Calculated properties

We ran vdW-DF-cx on NbRhPb (F-43m, #216) and found that its cell volume (Z = 4) is 244.1 Å³.
We ran DFT (PBE) on GdIr2 (Fd-3m, #227) and found that its unit cell volume is 440.2 Å³ and its number of atoms in the cell is 24.
We ran SCAN on 3R beta-CuCNS (R3m) and found that its unit cell volume (hexagonal axes) is 201.8 Å³ and its number of atoms in the cell is 12.
We ran SOGGA11 on HfTiZrPd (P4mm) and found that its unit-cell volume (Z = 1) is 78.12 Å³ and its volume per atom is 19.53 Å³.
We ran r2SCAN meta-GGA on ordered Sn0.5Ge0.4Si0.1 (Imm2, #44) and found that its volume of the conventional unit cell (20 atoms) is 567.7 Å³.
We ran PET-OMAD-S (machine-learned potential) on Pt2Zn5Au (I4/mmm, #139) and found that its conventional cell volume is 229.8 Å³ and its number of atoms in the cell is 16.
When Nb2Se2S (P2_1/m, #11) is calculated with r2SCAN meta-GGA, the volume of the conventional unit cell is 198.6 Å³ and the number of formula units Z is 2.
We ran DFT-LDA on TiV2Si2C5 (P3m1) and found that its unit cell volume is 109.3 Å³ and its number of atoms in the cell is 10.
When Ga4Al3N7 (Imm2, #44) is calculated with DFT (PBEsol), the unit cell volume is 307.4 Å³, the number of atoms in the cell is 28 and the volume per atom is 10.98 Å³.
We ran r2SCAN meta-GGA on Rb3LiS2 (Ibam, #72) and found that its unit cell volume is 858.7 Å³, its number of formula units Z is 4 and its volume per atom is 35.78 Å³.
We ran r2SCAN+rVV10 on TlAs2O6 (P-31m, #162) and found that its volume of the unit cell is 225.5 Å³ and its number of formula units Z is 2.
We ran HSE06 hybrid DFT on BeHgMg2S4 (R3m, #160) and found that its unit-cell volume (hexagonal axes) is 510.5 Å³ and its number of formula units Z is 3.
We ran r2SCAN+U on Cs2NaCeF6 (P-3m1, #164) and found that its unit cell volume is 606.6 Å³ and its number of atoms in the cell is 30.
We ran r2SCAN meta-GGA on NdFe4Co (P-6m2, #187) and found that its cell volume is 91.62 Å³, its number of formula units Z is 1 and its volume per atom is 15.27 Å³.
We ran rigid-ion Morse (force field) on SnSi3O8 (Immm) and found that its unit-cell volume is 222.0 Å³, its number of formula units Z is 2 and its volume per atom is 9.250 Å³.
We ran DFT (PBE) on ordered In0.5Ga0.5As (Cm, #8) and found that its unit cell volume (16 atoms) is 425.2 Å³.
We ran r2SCANh on Ag8Hf4NbO4(PO4)7 (P1) and found that its unit cell volume is 754.5 Å³ and its number of formula units Z is 1.
We ran SevenNet-l3i5 (machine-learned potential) on ordered PbZr0.5Ti0.5O3 (P4mm, #99) and found that its unit cell volume (10 atoms) is 143.5 Å³ and its volume per atom is 14.35 Å³.
We ran HSE06 hybrid DFT on SrTa2S4O2 (C2, #5) and found that its cell volume (18 atoms) is 372.6 Å³.
We ran DFT (PBEsol) on ZnSiBiSb (R3m, #160) and found that its volume of the conventional unit cell (hexagonal axes, 12 atoms) is 345.7 Å³.
We ran r2SCAN meta-GGA on Na5Ca4V4O16F (I-4) and found that its volume of the unit cell (60 atoms) is 795.0 Å³.
We ran r2SCAN meta-GGA on Co3S8 (R-3, #148) and found that its volume of the conventional unit cell (hexagonal axes) is 494.3 Å³ and its number of atoms in the cell is 33.
We ran DFT (PBEsol) on PtAgCu3 (R3m) and found that its unit cell volume (hexagonal axes, 15 atoms) is 199.9 Å³ and its volume per atom is 13.33 Å³.
We ran MACE-MPA-0 (machine-learned potential) on TiTaO4 (I4_1md, #109) and found that its cell volume V (Z = 4) is 275.7 Å³ and its volume per atom is 11.49 Å³.
We ran r2SCAN meta-GGA on ScTiH3 (R3m) and found that its unit cell volume (hexagonal axes, 15 atoms) is 142.1 Å³.
We ran r2SCAN+SOC on Au4PdIn (C2/m, #12) and found that its unit cell volume (Z = 2) is 209.0 Å³.
When TaPd2 (I4/mmm) is calculated with DFT-LDA, the unit cell volume (Z = 2) is 91.03 Å³.
When GeS2 (P21/c) is calculated with rev-vdW-DF2, the conventional cell volume (12 atoms) is 291.2 Å³.
When NaLiZnS2 (P3m1, #156) is calculated with MACE-MPA-0 (machine-learned potential), the unit cell volume is 93.76 Å³ and the number of atoms in the cell is 5.
We ran HSE06 hybrid DFT on Zn2C3 (C2/m, #12) (remark: doubtful) and found that its cell volume V (Z = 2) is 118.3 Å³ and its volume per atom is 11.83 Å³.
When ScCoSi2 (Cmcm, #63) is calculated with r2SCAN meta-GGA, the unit-cell volume is 219.0 Å³, the number of formula units Z is 4 and the volume per atom is 13.69 Å³.
We ran rev-vdW-DF2 on hexagonal Mn5Si3 (P63/mcm) and found that its volume of the conventional unit cell (Z = 2) is 181.3 Å³.